With r2SCAN, we obtain for CaPdTeO₆ (#163) a Pd 4d orbital occupancy per atom of 7.8, a centre of gravity of the occupied Pd 4d states with respect to the top of the valence band of -3.50 eV, a Te 5s orbital occupancy per atom of 0.7, a centre of gravity of the occupied Te 5s states with respect to the top of the valence band of -9.42 eV, a Te 5p orbital occupancy per atom of 1.2 and a centre of gravity of the occupied Te 5p states with respect to the top of the valence band of -5.42 eV.
Calculations on Nb₃Ir₂Se₁₀ (#2) with r²SCAN+rVV10 yield an Ir 5d orbital occupancy per atom of 7.6, a band center ε_5d − EF of occupied Ir states of -3.31 eV, a Nb 4d orbital occupancy per atom of 4.0, a Se 4p orbital occupancy per atom of 4.3 and a band center ε_4p − EF of occupied Se states of -3.31 eV.
Calculations on La2Ni2Ga (Cmmm) with r2SCAN yield a Ga 4s orbital occupancy per atom of 1.3, a band center ε_4s − EF of occupied Ga states of -6.09 eV, a Ga 4p orbital occupancy per atom of 2.0 and a band center ε_4p − EF of occupied Ga states of -1.70 eV.
Calculations on MoNiB₂ (#11) with r2SCAN yield a Mo 4d orbital occupancy per atom of 5.1, a band center ε_4d − EF of occupied Mo states of -3.37 eV, a Ni 3d orbital occupancy per atom of 8.7, a band center ε_3d − EF of occupied Ni states of -2.95 eV, a B 2p orbital occupancy per atom of 2.6 and a band center ε_2p − EF of occupied B states of -5.43 eV.
Calculations on La3ZnAlS7 (P63) with r2SCAN yield a La 5d orbital occupancy per atom of 1.7, a La 4f orbital occupancy per atom of 0.2, a centre of gravity of the occupied La 4f states with respect to the top of the valence band of -1.29 eV, a Zn 3d orbital occupancy per atom of 10, a centre of gravity of the occupied Zn 3d states with respect to the top of the valence band of -6.61 eV and an Al 3p orbital occupancy per atom of 1.6.
With r2SCAN, we obtain for HfV₂Ni₄As₄ (#6) an As 4s orbital occupancy per atom of 1.6, a band center ε_4s − EF of occupied As states of -12.36 eV, an As 4p orbital occupancy per atom of 3.8 and a band center ε_4p − EF of occupied As states of -4.61 eV.
Calculations on Zr₃NiPd₂Zn₃ (#189) with r2SCAN yield a Zn 3d orbital occupancy per atom of 9.9 and a band center ε_3d − EF of occupied Zn states of -7.21 eV.
With r2SCAN, we obtain for Gd₄PtCd (#216) a Cd 4d orbital occupancy per atom of 9.9 and a band center ε_4d − EF of occupied Cd states of -8.86 eV.
With r²SCAN+rVV10, we obtain for AuSnSe₂ (#166) an Au 5d orbital occupancy per atom of 9.6, a band center ε_5d − EF of occupied Au states of -3.65 eV, a Sn 5s orbital occupancy per atom of 1.6, a band center ε_5s − EF of occupied Sn states of -6.78 eV, a Sn 5p orbital occupancy per atom of 1.9 and a Se 4p orbital occupancy per atom of 4.5.
With r2SCAN, we obtain for Fe4GeAs3 (Pm) a Fe 3d orbital occupancy per atom of 6.9, a band center ε_3d − EF of occupied Fe states of -2.62 eV, a Ge 4s orbital occupancy per atom of 1.5, a band center ε_4s − EF of occupied Ge states of -9.16 eV, a Ge 4p orbital occupancy per atom of 2.9 and a band center ε_4p − EF of occupied Ge states of -3.89 eV.
With r2SCAN, we obtain for AgSeO₄ (#62) an Ag 4d orbital occupancy per atom of 9.4, a centre of gravity of the occupied Ag 4d states with respect to the top of the valence band of -2.77 eV, a Se 4p orbital occupancy per atom of 1.4, a centre of gravity of the occupied Se 4p states with respect to the top of the valence band of -6.12 eV, an O 2p orbital occupancy per atom of 4.9 and a centre of gravity of the occupied O 2p states with respect to the top of the valence band of -3.22 eV.
With r2SCAN, we obtain for Ba₂AgGe₃ (#69) a Ba 5p orbital occupancy per atom of 6.0, a band center ε_5p − EF of occupied Ba states of -13.94 eV, an Ag 4d orbital occupancy per atom of 9.8, a band center ε_4d − EF of occupied Ag states of -5.34 eV, a Ge 4s orbital occupancy per atom of 1.5 and a band center ε_4s − EF of occupied Ge states of -8.63 eV.
Calculations on Ag₃Sb₂F₁₈ (#14) with r²SCAN+rVV10 yield an Ag 4d orbital occupancy per atom of 9.0, a centre of gravity of the occupied Ag 4d states with respect to the top of the valence band of -2.81 eV, a Sb 5s orbital occupancy per atom of 0.6, a centre of gravity of the occupied Sb 5s states with respect to the top of the valence band of -7.93 eV, a Sb 5p orbital occupancy per atom of 0.8 and a centre of gravity of the occupied Sb 5p states with respect to the top of the valence band of -4.51 eV.
With r2SCAN, we obtain for LaIrAl (#62) a La 5d orbital occupancy per atom of 2.3, a band center ε_5d − EF of occupied La states of -2.51 eV, a La 4f orbital occupancy per atom of 0.2, a band center ε_4f − EF of occupied La states of -1.92 eV, an Ir 5d orbital occupancy per atom of 8.1 and a band center ε_5d − EF of occupied Ir states of -2.68 eV.
Calculations on Sc3Ni7Si4 (C2/m) with r2SCAN yield a Sc 3d orbital occupancy per atom of 2.0, a band center ε_3d − EF of occupied Sc states of -2.49 eV, a Ni 3d orbital occupancy per atom of 8.9, a band center ε_3d − EF of occupied Ni states of -2.33 eV, a Si 3p orbital occupancy per atom of 3.2 and a band center ε_3p − EF of occupied Si states of -3.82 eV.
Calculations on YZnGa (P63/mmc) with r2SCAN yield an Y 4d orbital occupancy per atom of 2.2, a band center ε_4d − EF of occupied Y states of -2.19 eV, a Zn 3d orbital occupancy per atom of 9.9, a band center ε_3d − EF of occupied Zn states of -7.52 eV, a Ga 4s orbital occupancy per atom of 1.3 and a band center ε_4s − EF of occupied Ga states of -6.68 eV.